Simulation summary

Formula	Case	Method	Formation energy for EF in the middle of the band gap [eV]
chalcopyrite CuBS2	V_{B} center, in the growth that favours it most	r2SCAN with HSE06 band edges	1.38